First-principles data

formula & space group & method & result \\
\hline
HfV$_{2}$C$_{2}$ & R-3m, no. 166 & TPSS & cell volume V (hexagonal axes, Z = 3) 173.8 Å³ \\
TaZrSe$_{2}$ & P6$_{3}$/mmc, no. 194 & HISS & cell volume V (Z = 2) 173.3 Å³ \\